First-principles data

TiNb2N3 in Cmcm was studied in PET-OMat-S (machine-learned potential), where its volume of the unit cell equals 252.6 Å³ and its number of formula units Z equals 4.
Within r²SCAN, V4CoNi3Cu4 in P2/m is found to have a volume of the unit cell of 277.2 Å³ and a number of atoms in the cell of 24.